Computed values

orthorhombic RhNiCuAl₃ [Amm2] by MACE-MPA-0 (machine-learned potential) => lowest zone-center optical phonon frequency (negative if imaginary) 106.5 cm⁻¹
tetragonal Cu₂InMnSe₄ [I-42m] by PET-OMat-S (machine-learned potential) => lowest zone-center optical phonon frequency (negative if imaginary) 59.84 cm⁻¹
Cd2SnO4 [C2/m] by r2SCAN => lowest zone-center optical phonon frequency (negative if imaginary) 75.20 cm⁻¹, directionally averaged lattice thermal conductivity κL at 300 K 6.010 W/m-K, directionally averaged lattice thermal conductivity at 300 K without isotope scattering 6.064 W/m-K
tetragonal ordered CdS₀.₆Te₀.₄ [I-4m2] by Stillinger-Weber (force field) => lowest zone-center optical phonon frequency (negative if imaginary) 51.11 cm⁻¹